First-principles data

Ti2FeH2 (I4/mmm); LDA; frequency of the lowest Γ-point optical mode (negative values denote imaginary frequencies) 191.6 cm⁻¹
glassy 90.7TiO$_{2}$-9.3Bi$_{2}$O$_{3}$ (mol%); r2SCAN+rVV10 (remark: a learned potential made the glass); k$_{min}$(300 K) in the Cahill-Pohl model 1.0 W/(m K); κ$_{min}$ (Cahill-Pohl, high-T limit) 1.2 W/(m K); v$_{L}$ 5.34 km s⁻¹; shear-wave velocity V$_{S}$ 2.82 km s⁻¹
Cu$_{2}$Al$_{2}$Te$_{3}$S (C2, monoclinic); PET-OMat-S (machine-learned potential); Voigt–Reuss–Hill shear modulus 24.52 GPa; VRH-averaged elastic modulus E 64.20 GPa; Voigt-Reuss-Hill Poisson ratio ν$_{VRH}$ 0.309; polycrystalline longitudinal elastic wave velocity v$_{l}$ 4.265 km s⁻¹; v$_{t}$ (polycrystal) 2.241 km s⁻¹; Debye temperature from elastic constants 254.1 K
Tl$_{4}$OF$_{2}$ (I$\bar{4}$2m, tetragonal); r2SCAN+rVV10; thallium electric field gradient (V$_{zz}$) -33.4 ×10²¹ V/m²; asymmetry parameter of the electric field gradient at Tl 0.39; oxygen electric field gradient (V$_{zz}$) -3.14 ×10²¹ V/m²; asymmetry parameter of the electric field gradient at O 0.00; magnitude of the O quadrupole coupling constant 1.94 MHz; highest nuclear quadrupole resonance frequency of oxygen 0.583 MHz
AlSnTaO$_{6}$ (P$\bar{3}$1c, trigonal); r²SCAN; hole effective mass m$_{h}$* in the (001) plane 8.0 m0; c-axis hole mass m$_{h}$,c 0.80 m0
Tl$_{2}$VSCl$_{5}$ (I4mm, tetragonal), +3% (001) biaxial strain; PET-OMat-S (machine-learned potential); atomic volume 28 Å³/atom
SrPdGa (P$\bar{6}$m2, hexagonal); r²SCAN; strontium electric field gradient (V$_{zz}$) -3.79 ×10²¹ V/m²; asymmetry parameter of the electric field gradient at Sr 0.00; magnitude of the Sr quadrupole coupling constant 28.0 MHz; highest nuclear quadrupole resonance frequency of strontium 4.66 MHz; palladium electric field gradient (V$_{zz}$) 5.37 ×10²¹ V/m²; asymmetry parameter of the electric field gradient at Pd 0.00
SO3 (P-421c), at 3 GPa; HSE06+D3(BJ); calculated minimum direct energy gap 7.694 eV
Sr$_{2}$MnPt$_{7}$P$_{3}$ (F222, orthorhombic), Sb substituting for P (SbP) (4-fold site), on 1 of 6 sublattice sites; MACE-MPA-0 (machine-learned potential); energy of substitution 1.0 eV
Y5Ga2Pb13 (Pmm2); r²SCAN; ΔH$_{f}$ -0.4 eV/atom
amorphous Si79Al15P6 oxide; r2SCAN with HSE06's shift (remark: a learned potential made the glass); calculated optical band gap (Tauc) 7.315 eV; n (λ = 633 nm) 1.477
Ra$_{2}$ZrTiO$_{6}$ (Fm$\bar{3}$m, cubic); HSE06; ΔH$_{f}$ -3.2 eV/atom
ordered Zr$_{0.5}$Ti$_{0.5}$O$_{2}$ (P1, triclinic); r2SCAN+SOC; spin-orbit-induced spin splitting in the valence band 0.00 meV; conduction-band spin splitting Δ$_{c}$ 6 meV
BaMg3TiN4 (Cm), Mg on Ba's site, in the growth that favours it most; r2SCAN with HSE06 band edges; formation energy with the Fermi level at midgap 1.71 eV
La3RhAuO (P21/m); r²SCAN; calculated band-gap energy 0.0 eV
HoSbTe3 (R3m); r2SCAN+rVV10; G 21 GPa; E 51 GPa
Sc$_{3}$Se$_{2}$S$_{2}$ (C2/m, monoclinic); r²SCAN (remark: without LO-TO splitting); highest optical phonon frequency at Γ 316 cm⁻¹
MnSn$_{2}$ (I4/mcm, tetragonal), [001] axis strained uniaxially by +0.8%; PBEsol; net magnetic moment μ 0.7 μB/atom
pyrite-type GeN$_{2}$ (Pa$\bar{3}$, cubic); the study of doping limits (r2SCAN, against HSE06's band edges); n-type pinning energy below the CBM 1.09 eV; p-type pinning energy relative to the VBM -0.64 eV; max(n-type doping limit below CBM, p-type doping limit above VBM) 1.09 eV
Y$_{3}$Ge (Pnma, orthorhombic), spin-unpolarized; r²SCAN; density 4.95 g/cm^3; cohesive energy E$_{c}$ 4.61 eV/atom; electronic density of states at the Fermi level N(E$_{F}$) 1.301 per eV per atom
BaLa$_{2}$Ag$_{3}$ (P4/mmm, tetragonal); r²SCAN; average Bader volume per Ba atom 30.1 Å^3; average Bader volume per La atom 25.0 Å^3; average Bader volume per Ag atom 32.7 Å^3
NiCuBi2 (P-3m1); r²SCAN; hyperbolic window width 0.00 eV; ⟨ε$_{2}$^inter⟩ (800–2500 nm) 53
Tb4Mg3Co2 (P2/m); r²SCAN; M$_{tot}$ (excl. 4f) 0.00 μB per formula unit
BaTi$_{2}$O$_{5}$ (C2, monoclinic), holes in the valence band; r2SCAN+SOC; Seebeck coefficient S at T = 900 K and doping concentration 1e+18 cm⁻³ 748 μV/K; Seebeck coefficient S at T = 900 K and doping concentration 1e+19 cm⁻³ 550 μV/K; Seebeck coefficient S at T = 900 K and doping concentration 1e+20 cm⁻³ 352 μV/K; Seebeck coefficient S at T = 900 K and doping concentration 1e+21 cm⁻³ 158 μV/K